| compound | space group | theory | result |
|---|---|---|---|
| Zr5Ti7O24 | Pc | r2SCAN shifted to the HSE06 gap | n(0) 2.27; high-frequency relative permittivity 5.13; RI at 589 nm 2.33; birefringence in the long-wavelength limit 0.145; birefringence (λ = 589 nm) 0.162; V-number 27 |
| orthorhombic Na5CaH7 | No. 63 | r2SCAN shifted to the HSE06 gap | n(0) 1.70; high-frequency relative permittivity 2.87; RI at 589 nm 1.75; birefringence in the long-wavelength limit 0.010; birefringence (λ = 589 nm) 0.008; V-number 20 |
| rhombohedral NaLi2CuF6 | No. 146 | r2SCAN shifted to the HSE06 gap | n(0) 1.53; high-frequency relative permittivity 2.35; RI at 589 nm 1.57; birefringence in the long-wavelength limit 0.004; birefringence (λ = 589 nm) 0.004; V-number 22 |
| NbP4S10Cl5 | P-1 | r2SCAN+rVV10 shifted to the HSE06 gap | n(0) 2.31; high-frequency relative permittivity 5.32; RI at 589 nm 2.54; birefringence in the long-wavelength limit 0.053; birefringence (λ = 589 nm) 0.128; E_onset (direct absorption, α = 1/μm) 2.11 eV |
| orthorhombic CsCuS | No. 63 | r2SCAN+rVV10 shifted to the HSE06 gap | n(0) 2.01; high-frequency relative permittivity 4.03; RI at 589 nm 2.16; birefringence in the long-wavelength limit 0.358; birefringence (λ = 589 nm) 0.587; E_onset (direct absorption, α = 1/μm) 2.62 eV |
| monoclinic Mn2(SO4)3 | No. 15 | r2SCAN+U shifted to the HSE06 gap | n(0) 1.84; high-frequency relative permittivity 3.37; RI at 589 nm 1.93; birefringence in the long-wavelength limit 0.162; birefringence (λ = 589 nm) 0.223; V-number 9.1 |
| Ag3PaCl8 | C222 | r2SCAN+rVV10 shifted to the HSE06 gap | n(0) 1.93; high-frequency relative permittivity 3.74; RI at 589 nm 2.00; birefringence in the long-wavelength limit 0.032; birefringence (λ = 589 nm) 0.039; E_onset (direct absorption, α = 1/μm) 2.88 eV |
| orthorhombic SrYAuTe2S | No. 63 | r2SCAN+rVV10 shifted to the HSE06 gap | n(0) 2.91; high-frequency relative permittivity 8.48; RI at 589 nm 3.42; birefringence in the long-wavelength limit 0.128; birefringence (λ = 589 nm) 0.310; E_onset (direct absorption, α = 1/μm) 1.93 eV |
| trigonal CaSnTeO6 | No. 149 | r2SCAN shifted to the HSE06 gap | n(0) 1.81; high-frequency relative permittivity 3.28; RI at 589 nm 1.84; birefringence in the long-wavelength limit 0.061; birefringence (λ = 589 nm) 0.064; V-number 45 |
| monoclinic RbK5H6 | No. 12 | r2SCAN shifted to the HSE06 gap | n(0) 1.58; high-frequency relative permittivity 2.51; RI at 589 nm 1.63; birefringence in the long-wavelength limit 0.000; birefringence (λ = 589 nm) 0.000; V-number 18 |
| cubic Cs2TlIrBr6 | No. 225 | r2SCAN+rVV10 shifted to the HSE06 gap | n(0) 2.14; high-frequency relative permittivity 4.56; RI at 589 nm 2.28; V-number 8.7; E_onset (direct absorption, α = 1/μm) 2.86 eV; calculated blueshift of the absorption onset from the bandgap 0.13 eV |
| Gd2H2Br3Cl | P3m1 | r2SCAN+rVV10 shifted to the HSE06 gap | n(0) 2.01; high-frequency relative permittivity 4.02; RI at 589 nm 2.05; birefringence in the long-wavelength limit 0.077; birefringence (λ = 589 nm) 0.086; V-number 32 |